Simulation summary

Crystal	Space group	Case	Functional	Result
MoV$_{3}$O$_{6}$	R3	double counting: fixed, kelvin: 600	r2SCAN+DMFT at 600 K with a fixed double counting, paramagnetic	band gap of the paramagnetic state from DMFT 0.0 eV; largest single-axis instantaneous local moment from dynamical mean-field theory 2.27 μB
Nb$_{2}$TiC$_{3}$	C2/m	-	PBEsol+DMFT at 600 K with a fixed double counting, paramagnetic	band gap of the paramagnetic state from DMFT 0.0 eV; effective mass enhancement from dynamical mean-field theory 1.07; Sommerfeld coefficient γ per formula unit from DMFT 5.2 mJ/(mol K²); largest single-axis instantaneous local moment from dynamical mean-field theory 1.65 μB; largest long-time local moment (z component, paramagnetic DMFT) 0.03 μB